DFT results

r²SCAN gives a neutral vacant zinc site in orthorhombic Ag1 Ga1 Se3 Zn1 (space group C222_1) (Zn-rich chemical potentials) a ΔEf of 2.83 eV.
HSE06 predicts that a neutral vacant copper site (site 3 of 7) in orthorhombic Cu14 Ge1 Zn1 (space group Amm2) (relative to the pure elements, supercell of 48 atoms) (remark: doubtful: it includes the strain energy of another functional's geometry) has a ΔEf of 0.85 eV.
r²SCAN predicts that a neutral Cu vacancy in CuGaCl4 (space group P-42c) (Cu-rich) has a ΔEf of 0.12 eV.
LAK predicts that neutral antisite magnesium on the palladium sublattice (site 2 of 5) in tetragonal Mg1 Pd14 Ti1 (space group P4/mmm) (relative to the pure elements, supercell of 32 atoms) (remark: doubtful: it includes the strain energy of another functional's geometry) has a ΔEf of -1.54 eV.
PBEsol predicts that a neutral Br vacancy in CsO4Br (space group I41/amd) (24-atom cell, from the pure elements) (remark: doubtful: the cell isn't fully relaxed) has a ΔEf of 0.66 eV.
r²SCAN predicts that a neutral vacant carbon site (next to 1 Si and 3 Ti) in trigonal C4 Nb1 Si2 Ti1 (space group P3m1) (relative to the pure elements, supercell of 32 atoms) has a ΔEf of 1.37 eV.
HSE06 predicts that a neutral Ca vacancy (site 3 of 3) in SrCa5Zn6 (space group C2/m) (36-atom cell, from the pure elements) (remark: doubtful: it includes the strain energy of another functional's geometry) has a ΔEf of 1.62 eV.
r²SCAN+SOC gives a neutral nitrogen interstitial in rhombohedral Au1 Ba6 Pd2 Rh1 (space group R3) (relative to the pure elements, supercell of 30 atoms) (remark: doubtful: it includes the strain energy of another functional's geometry) a ΔEf of -0.81 eV.
r²SCAN+rVV10 predicts that neutral interstitial nickel in monoclinic Nb2 Ni1 S6 (space group C2/m) (relative to the pure elements, supercell of 27 atoms) has a ΔEf of -0.33 eV.
r²SCAN+U predicts that a neutral vacant tungsten site in monoclinic Mn1 O4 W1 (space group P2/c) (W-rich chemical potentials) has a ΔEf of 11.10 eV.
r²SCAN gives a neutral vacant lanthanum site in orthorhombic La2 O6 W1 (space group Pmn2_1) (2a site (0, 0.04, 0), La-rich conditions) a ΔEf of 11.67 eV.
r²SCAN predicts that a neutral Mn vacancy in MnCu3 (space group Pm-3m) (Mn-rich) has a ΔEf of 1.43 eV.
r²SCAN gives a neutral vacant calcium site in cubic Ca2 O7 Ru2 (space group Fd-3m) (Ca-rich chemical potentials) a ΔEf of 9.21 eV.
HSE06 predicts that a neutral Ge vacancy in AgBGeO4 (space group I-4) (28-atom cell, from the pure elements) (remark: doubtful: it includes the strain energy of another functional's geometry) has a ΔEf of 9.57 eV.
r²SCAN gives a neutral vacant zirconium site in tetragonal ordered Hf0.5Zr0.5TaGe (space group I4mm) (relative to the pure elements, supercell of 30 atoms) a ΔEf of 4.59 eV.
LDA predicts that a neutral Y vacancy (6-fold site) in Y8Si3Te3Se (space group R-3m) (30-atom cell, from the pure elements) (remark: doubtful: it includes the strain energy of another functional's geometry) has a ΔEf of 4.70 eV.